First-principles data

## Bi₂Te₂S/PtO₂ van der Waals heterostructure
r²SCAN+rVV10 with HSE06 band edges results
remark: this method failed a lab check: barrier for holes
valence band discontinuity ΔEv (positive if higher in PtO₂): -2.255 eV

## HfNBr/SnS van der Waals heterostructure
r²SCAN+rVV10 with HSE06 band edges results
remark: this method failed a lab check: barrier for holes
valence band discontinuity ΔEv (positive if higher in SnS): 1.95 eV

## PtS₂/Mo₀.₂₅W₀.₇₅Se₂ van der Waals heterostructure
r²SCAN+rVV10 with HSE06 band edges results
remark: this method failed a lab check: barrier for holes
valence band discontinuity ΔEv (positive if higher in Mo₀.₂₅W₀.₇₅Se₂): 1.477 eV

## CdPSe3 on PtTeSe
r²SCAN+rVV10 with HSE06 band edges results
remark: this method failed a lab check: barrier for holes
valence band discontinuity ΔEv (positive if higher in PtTeSe): 0.637 eV

## InSe/MgPSe₃ van der Waals heterostructure
r²SCAN+rVV10 with HSE06 band edges results
remark: this method failed a lab check: barrier for holes
valence band discontinuity ΔEv (positive if higher in MgPSe₃): -0.145 eV

## MgAl2S4 on Mo0.5W0.5S2
r²SCAN+rVV10 with HSE06 band edges results
remark: this method failed a lab check: barrier for holes
valence band discontinuity ΔEv (positive if higher in Mo₀.₅W₀.₅S₂): -0.091 eV

## SnS/ZrNCl van der Waals heterostructure
r²SCAN+rVV10 with HSE06 band edges results
remark: unreliable, as it has next to no gap; this method failed a lab check: barrier for holes
valence band discontinuity ΔEv (positive if higher in ZrNCl): -2.338 eV

## YOBr/In2Se3-oct van der Waals heterostructure
r²SCAN+rVV10 with HSE06 band edges results
remark: this method failed a lab check: barrier for holes
valence band discontinuity ΔEv (positive if higher in In₂Se₃-oct): 1.14 eV